Computed values

* WOsIr (I41/amd): DFT (PBEsol) unit cell volume (24 atoms) 347.5 Å³, volume per atom 14.48 Å³
* VSbO5 (Pm, no. 6): DFT-LDA unit cell volume (Z = 1) 86.70 Å³
* Ge4SSeTe2 (C2/m, no. 12): AM05 unit cell volume 375.0 Å³, number of formula units Z 2, volume per atom 23.43 Å³
* ScTaF8 (P21, no. 4): r2SCAN+rVV10 unit cell volume (20 atoms) 233.2 Å³, volume per atom 11.66 Å³
* RuNi2Si6 (P-3m1, no. 164): rVV10 unit cell volume (Z = 1) 128.8 Å³
* Th2As3S (Pmma, no. 51): r2SCAN+rVV10 unit cell volume 278.4 Å³, number of formula units Z 2, volume per atom 23.20 Å³
* Hf3Ti3Cr2N8 (Immm, no. 71): PET-OMat-S (machine-learned potential) unit cell volume 331.4 Å³, number of formula units Z 2, volume per atom 10.35 Å³
* Ir6Sn5Bi (P-62m): r2SCAN meta-GGA unit cell volume 236.9 Å³, number of formula units Z 1
* IrCuZn2 (Cmmm): r2SCAN meta-GGA unit cell volume (Z = 2) 105.0 Å³
* Mn4CoIr3Si4 (Pm, no. 6): PET-OMat-S (machine-learned potential) unit cell volume 162.0 Å³, number of formula units Z 1, volume per atom 13.50 Å³
* Ca2PtGaO6 (R-3): DFT (PBEsol) unit cell volume (hexagonal axes) 336.4 Å³, number of formula units Z 3
* La4Zr3O12 (R-3, no. 148): MACE-MPA-0 (machine-learned potential) unit cell volume (hexagonal axes) 804.2 Å³, number of atoms in the cell 57